DFT results

TiAl2 (space group Pmmn)
functional: DFT (LDA)
remark: doubtful: it includes the strain energy of another functional's geometry
formation energy: -0.2 eV/atom